Computed values

r²SCAN run on CsAgH3 in I4/mmm finished: volume of the unit cell (20 atoms) = 372.0 Å³, volume per atom = 18.60 Å³
HSE run on HfMn₂Ga₄ in Immm (remark: doubtful) finished: unit-cell volume (14 atoms) = 234.6 Å³, volume per atom = 16.76 Å³